InTa4S8 in P63/mmc
functional: r²SCAN
field gradient Vzz (In): -4.31 ×10²¹ V/m²
field gradient's asymmetry (In): 0.00
quadrupole coupling size (In): 80.5 MHz
highest NQR line (In): 13.4 MHz

ordered Ga0.8Al0.2Sb in R3m, neutral Sb vacancy (VSb), Wyckoff 3a, (x, y, z) = (0, 0, 0.65), Sb-rich chemical potentials
functional: r2SCAN+rVV10
remark: ends as Ga on Sb's site beside a vacancy of Ga
unrelaxed formation energy: 3.97 eV

La5YSc3Al6HfO23N in C2
functional: HSE
calculated band gap: 3.93 eV

NbV2 in P63/mmc
functional: r²SCAN
mean Bader charge (Nb): 0.39 e
mean Bader charge (V): -0.19 e

(10-10) Nb4GaC3 surface in P6_3/mmc, Ga (out of Nb2GaC2) termination above 2 Nb (out of Nb4C2), 2 C (out of Nb2GaC2), Nb2Ga (out of Nb2GaC2), Nb2C2 (out of Nb4C2), Nb2C2 (out of Nb2GaC2) and Nb2GaC2
functional: r²SCAN
outer atoms move out from slab middle (Ga): -0.15 Å

beta-sodium manganese(III) oxide
functional: r2SCAN+U
vibrational free energy (50 K): 63 meV/atom
vibrational free energy (100 K): 62 meV/atom
vibrational free energy (200 K): 54 meV/atom
vibrational free energy (298 K): 38 meV/atom
vibrational free energy (600 K): -47 meV/atom
vibrational free energy (1000 K): -216 meV/atom

Hf2Al in P6_3/mmc
functional: r²SCAN
volume: 19.7 Å³ per atom

ZnCoTeO6 in P-31c
functional: r2SCAN+U
electrons per atom (filled shells, Te 5p): 1.2
band centre from the valence band top (filled shells, Te 5p): -5.51 eV
electrons per atom (filled shells, O 2p): 5.0
band centre from the valence band top (filled shells, O 2p): -2.85 eV